tetragonal WRu2Ga (space group P4/mmm); r2SCAN-L; unit cell volume (4 atoms): 57.09 Å³
trigonal Ti2Ni3CuGa2 (space group P3m1); DFT-PBEsol; conventional cell volume (8 atoms): 105.0 Å³; volume per atom: 13.12 Å³
tetragonal AgCuBeGeS4 (space group I-4); DFT-r2SCAN; volume of the unit cell (16 atoms): 295.4 Å³
monoclinic NdGaTe2 (space group P21/m); r2SCAN+rVV10; unit cell volume (8 atoms): 225.7 Å³; volume per atom: 28.21 Å³